KEuCr2O8 (C2/m) was studied in DFT-r2SCAN, where its nearest-neighbour bond length d(Cr–O) equals 1.59 Å, its nearest-neighbour bond length d(Eu–O) equals 2.30 Å and its nearest-neighbour bond length d(K–O) equals 2.80 Å.
La3Fe4Si4 (I-43m, no. 217) was studied in DFT-r2SCAN, where its nearest-neighbour bond length d(Fe–Si) equals 2.37 Å and its nearest-neighbour bond length d(La–Si) equals 3.06 Å.
Tl3WO3F3 (R3, no. 146) was studied in DFT-r2SCAN, where its nearest-neighbour bond length d(W–O) equals 1.78 Å, its nearest-neighbour bond length d(W–F) equals 2.08 Å and its nearest-neighbour bond length d(Tl–F) equals 2.70 Å.
Within DFT-r2SCAN, Mg6NiRh5 (Immm, no. 71) is found to have a nearest-neighbour bond length d(Mg–Rh) of 2.64 Å and a nearest-neighbour bond length d(Mg–Ni) of 2.67 Å.
Within DFT-r2SCAN, Ag3PO4 (I-42m, no. 121) is found to have a nearest-neighbour bond length d(P–O) of 1.55 Å and a nearest-neighbour bond length d(Ag–O) of 2.34 Å.
Within r²SCAN+rVV10, K2Cr2AsSe6 (C2/m, no. 12) is found to have a nearest-neighbour bond length d(Cr–Se) of 2.53 Å, a nearest-neighbour bond length d(As–Se) of 2.61 Å and a nearest-neighbour bond length d(K–Se) of 3.24 Å.
Cs4RbReO6 (C2/m, no. 12) was studied in DFT-r2SCAN, where its nearest-neighbour bond length d(Re–O) equals 1.90 Å, its nearest-neighbour bond length d(Rb–O) equals 2.79 Å and its nearest-neighbour bond length d(Cs–O) equals 2.83 Å.
Within DFT-r2SCAN, NaPt5Ge2 (Immm, no. 71) is found to have a nearest-neighbour bond length d(Pt–Ge) of 2.40 Å and a nearest-neighbour bond length d(Na–Ge) of 3.10 Å.
GaCrBr2F (P4/mmm, no. 123) was studied in r²SCAN+U, where its nearest-neighbour bond length d(Cr–F) equals 1.95 Å, its nearest-neighbour bond length d(Cr–Br) equals 2.71 Å and its nearest-neighbour bond length d(Ga–Br) equals 3.34 Å.
Ti3Pt2Au (P4/mmm, no. 123) was studied in DFT-r2SCAN, where its nearest-neighbour bond length d(Ti–Pt) equals 2.77 Å and its closest Au–Au contact distance equals 2.84 Å.
Zr2TaFe8Al (R3m, no. 160) was studied in DFT-r2SCAN, where its closest Fe–Fe contact distance equals 2.43 Å, its nearest-neighbour bond length d(Zr–Fe) equals 2.84 Å, its nearest-neighbour bond length d(Fe–Al) equals 2.85 Å and its nearest-neighbour bond length d(Ta–Fe) equals 2.87 Å.
Sr2Cu(PO4)2 (C2/m, no. 12) was studied in DFT-r2SCAN, where its nearest-neighbour bond length d(P–O) equals 1.51 Å, its nearest-neighbour bond length d(Cu–O) equals 1.94 Å and its nearest-neighbour bond length d(Sr–O) equals 2.47 Å.
Within DFT-r2SCAN, Y2RuSn2 (C2/m, no. 12) is found to have a nearest-neighbour bond length d(Ru–Sn) of 2.63 Å and a nearest-neighbour bond length d(Y–Ru) of 3.06 Å.
Within r²SCAN+rVV10, BaRhBiSb (Cmcm, no. 63) is found to have a nearest-neighbour bond length d(Rh–Sb) of 2.55 Å, a nearest-neighbour bond length d(Rh–Bi) of 2.76 Å and a nearest-neighbour bond length d(Ba–Sb) of 3.65 Å.
Within DFT-r2SCAN, Ni3AuP8 (R-3) is found to have a closest P–P contact distance of 2.19 Å, a nearest-neighbour bond length d(Ni–P) of 2.27 Å and a nearest-neighbour bond length d(Au–P) of 2.45 Å.
Within r²SCAN+rVV10, IrSbXeF12 (Cc, no. 9) is found to have a nearest-neighbour bond length d(Ir–F) of 1.84 Å, a nearest-neighbour bond length d(Sb–F) of 1.87 Å and a nearest-neighbour bond length d(Xe–F) of 1.92 Å.
Within r²SCAN+rVV10, Ta2MoS6 (Cm, no. 8) is found to have a nearest-neighbour bond length d(Mo–S) of 2.43 Å and a nearest-neighbour bond length d(Ta–S) of 2.45 Å.
Within DFT-r2SCAN, Sr2CaF6 (Immm, no. 71) is found to have a nearest-neighbour bond length d(Ca–F) of 2.38 Å and a nearest-neighbour bond length d(Sr–F) of 2.48 Å.
CoRhTe4 (P2_1/c, no. 14) was studied in DFT-r2SCAN, where its nearest-neighbour bond length d(Co–Te) equals 2.66 Å and its nearest-neighbour bond length d(Rh–Te) equals 2.68 Å.
Ag7Zn2 (P-62m, no. 189) was studied in DFT-r2SCAN, where its nearest-neighbour bond length d(Ag–Zn) equals 2.67 Å and its closest Ag–Ag contact distance equals 2.81 Å.
α-Y2Si2O7 was studied in DFT-r2SCAN, where its nearest-neighbour bond length d(Si–O) equals 1.59 Å and its nearest-neighbour bond length d(Y–O) equals 2.19 Å.
Within r²SCAN+U, LiSm2FeO6 (R-3) is found to have a nearest-neighbour bond length d(Fe–O) of 1.84 Å, a nearest-neighbour bond length d(Li–O) of 2.00 Å and a nearest-neighbour bond length d(Sm–O) of 2.32 Å.
Na7H5O (Cmcm) was studied in DFT-r2SCAN, where its nearest-neighbour bond length d(Na–O) equals 2.25 Å and its nearest-neighbour bond length d(Na–H) equals 2.28 Å.
Within DFT-r2SCAN, YZnInS3 (Cmcm, no. 63) is found to have a nearest-neighbour bond length d(Zn–S) of 2.30 Å, a nearest-neighbour bond length d(Y–S) of 2.74 Å and a nearest-neighbour bond length d(In–S) of 3.29 Å.
Within DFT-r2SCAN, AgRuCl6 (R-3, no. 148) is found to have a nearest-neighbour bond length d(Ru–Cl) of 2.32 Å and a nearest-neighbour bond length d(Ag–Cl) of 2.67 Å.
Pd8As2Se (C2/m) was studied in DFT-r2SCAN, where its nearest-neighbour bond length d(Pd–As) equals 2.42 Å and its nearest-neighbour bond length d(Pd–Se) equals 2.61 Å.
Within DFT-r2SCAN, Y4AuS2 (Cmcm) is found to have a nearest-neighbour bond length d(Y–S) of 2.71 Å and a nearest-neighbour bond length d(Y–Au) of 2.93 Å.
Within DFT-r2SCAN, HfPd8Sb2 (Immm, no. 71) is found to have a nearest-neighbour bond length d(Pd–Sb) of 2.68 Å and a nearest-neighbour bond length d(Hf–Pd) of 2.73 Å.
V2Ni9Ag (P4/mmm, no. 123) was studied in DFT-r2SCAN, where its nearest-neighbour bond length d(V–Ni) equals 2.40 Å, its closest Ni–Ni contact distance equals 2.46 Å and its nearest-neighbour bond length d(Ni–Ag) equals 2.52 Å.
Within DFT-r2SCAN, SrHfN2 (I-42d, no. 122) is found to have a nearest-neighbour bond length d(Hf–N) of 2.06 Å and a nearest-neighbour bond length d(Sr–N) of 2.59 Å.
La2CuAu3Ge4 (P-4m2) was studied in DFT-r2SCAN, where its nearest-neighbour bond length d(Au–Ge) equals 2.53 Å, its nearest-neighbour bond length d(Cu–Ge) equals 2.57 Å and its nearest-neighbour bond length d(La–Ge) equals 3.35 Å.
Within r²SCAN+U, Ra2NpO2(PO4)2 (C2/m, no. 12) is found to have a nearest-neighbour bond length d(P–O) of 1.51 Å, a nearest-neighbour bond length d(Np–O) of 1.77 Å and a nearest-neighbour bond length d(Ra–O) of 2.73 Å.